SrCdSn2Cl8 (P-1) / r²SCAN+rVV10 / electric field gradient (EFG) Vzz at tin nuclei -6.79 ×10²¹ V/m² / Sn quadrupolar asymmetry parameter ηQ 0.38
C1 K1 O7 P1 Sn1 (No. 4) / r2SCAN / electric field gradient (EFG) Vzz at potassium nuclei -2.49 ×10²¹ V/m² / K quadrupolar asymmetry parameter ηQ 0.76 / K NQCC (absolute value) 3.63 MHz / highest NQR transition frequency for K 1.98 MHz / electric field gradient (EFG) Vzz at tin nuclei -6.03 ×10²¹ V/m² / Sn quadrupolar asymmetry parameter ηQ 0.40
orthorhombic magnesium silicon nitride (No. 33) / r2SCAN / electric field gradient (EFG) Vzz at magnesium nuclei -0.97 ×10²¹ V/m² / Mg quadrupolar asymmetry parameter ηQ 0.81 / Mg NQCC (absolute value) 4.68 MHz / highest NQR transition frequency for Mg 1.28 MHz / electric field gradient (EFG) Vzz at silicon nuclei 0.31 ×10²¹ V/m² / Si quadrupolar asymmetry parameter ηQ 0.69
Al1 Ge1 Ta1 (No. 22) / r2SCAN / electric field gradient (EFG) Vzz at aluminum nuclei -2.81 ×10²¹ V/m² / Al quadrupolar asymmetry parameter ηQ 0.47 / Al NQCC (absolute value) 9.95 MHz / highest NQR transition frequency for Al 2.87 MHz / electric field gradient (EFG) Vzz at germanium nuclei -8.77 ×10²¹ V/m² / Ge quadrupolar asymmetry parameter ηQ 0.34
PtPb (P63/mmc) / r2SCAN / electric field gradient (EFG) Vzz at lead nuclei 20.6 ×10²¹ V/m² / Pb quadrupolar asymmetry parameter ηQ 0.00
Y3RhPt2InGe2 (Amm2) / r2SCAN / electric field gradient (EFG) Vzz at germanium nuclei 2.28 ×10²¹ V/m² / Ge quadrupolar asymmetry parameter ηQ 0.95 / Ge NQCC (absolute value) 10.8 MHz / highest NQR transition frequency for Ge 1.66 MHz
Tl3Ce2BiS6 (C2/m) / r²SCAN+rVV10 / electric field gradient (EFG) Vzz at bismuth nuclei -5.47 ×10²¹ V/m² / Bi quadrupolar asymmetry parameter ηQ 0.23 / Bi NQCC (absolute value) 55.8 MHz / highest NQR transition frequency for Bi 9.26 MHz
C₃₂H₃₄N₄O₂ (No. 2) / r²SCAN+rVV10 / electric field gradient (EFG) Vzz at oxygen nuclei 19.9 ×10²¹ V/m² / O quadrupolar asymmetry parameter ηQ 0.95 / O NQCC (absolute value) 12.3 MHz / highest NQR transition frequency for O 3.28 MHz
As4 Ba2 Ga2 Mg1 (No. 12) / r²SCAN+rVV10 / electric field gradient (EFG) Vzz at barium nuclei -3.48 ×10²¹ V/m² / Ba quadrupolar asymmetry parameter ηQ 0.71 / Ba NQCC (absolute value) 19.9 MHz / highest NQR transition frequency for Ba 10.7 MHz / electric field gradient (EFG) Vzz at magnesium nuclei 2.76 ×10²¹ V/m² / Mg quadrupolar asymmetry parameter ηQ 0.04
C2 La1 Rh1 (No. 38) / r2SCAN / electric field gradient (EFG) Vzz at carbon nuclei -3.80 ×10²¹ V/m² / C quadrupolar asymmetry parameter ηQ 0.54
Li5CrCl8 (Cmmm) / r²SCAN+U / electric field gradient (EFG) Vzz at chromium nuclei 0.71 ×10²¹ V/m² / Cr quadrupolar asymmetry parameter ηQ 0.10 / Cr NQCC (absolute value) 2.58 MHz / highest NQR transition frequency for Cr 1.29 MHz
Fe1 Ge1 Ir1 O6 (No. 163) / r²SCAN+U / electric field gradient (EFG) Vzz at iron nuclei -0.61 ×10²¹ V/m² / Fe quadrupolar asymmetry parameter ηQ 0.00 / electric field gradient (EFG) Vzz at germanium nuclei 1.68 ×10²¹ V/m² / Ge quadrupolar asymmetry parameter ηQ 0.00 / Ge NQCC (absolute value) 7.97 MHz / highest NQR transition frequency for Ge 1.33 MHz